Calculated properties

With DFT-r2SCAN, we obtain for monoclinic UFeGe in P2$_1$/m, no. 11 a magnetic moment of 0.00 μB/formula unit.